NpTaO5 (space group C2/c) / HSE06 hybrid DFT / calculated minimum direct band gap: 3.39 eV
a-AlMgCaSiON (20.8 at.% Al, 9.3 at.% Mg, 8.8 at.% Ca, 5.3 at.% Si, 47.4 at.% O and 8.4 at.% N) / r2SCAN+rVV10 (remark: a learned potential made the glass) / density (d): 2.900 g/cc / E: 113.800 GPa / average cation coordination number: 4.578 / average nearest-neighbor bond length: 1.991 Å / formation energy per atom (E_form): -2.853 eV atom⁻¹
V₉S₈ (space group P1) / r2SCAN meta-GGA (remark: without LO-TO splitting) / ω_max(Γ): 398 cm-1
RbSrMnCl5 (space group C2/c) / r2SCAN+U+rVV10 / VB effective density of states at 300 K: 6.3e+19 cm⁻³ / energy offset ΔE to the next same-spin valence band: 0.03 eV / absolute VBM↑–VBM↓ separation: 0.70 eV
AlIn₄AsSb₄ (space group R3m), (0001) biaxial strain, ε = -0.5% / TM / calculated energy gap: 0.00 eV
CaB₄S₇ (space group Pmn2₁), Be substitutional on B, 4b site (0.25, 0.17, 0.39) / r2SCAN with HSE06 band edges (remark: further charges may be stable) / number of unpaired electrons in the 0 charge state: 1 / number of unpaired electrons in the -1 charge state: 0.00
BeSi₂CN₂ (space group I4̄m2) / r2SCAN+rVV10 / calculated energy gap: 2.54 eV
Tl₂O₂ClBr (space group Pmm2), two-dimensional crystal, layer number N = 1 / HSE06+D3 / cleaving energy: 0.16 J/m2